First-principles data

Task: estimate the r2SCAN result for Zr36ReAl17C18 in P-6m2.
Answer: volume of the unit cell 1243 Å³, number of atoms in the cell 72 and volume per atom 17.27 Å³

Task: estimate the r2SCAN result for In15BiPb8O40 in Cm.
Answer: cell volume V (128 atoms) 1940 Å³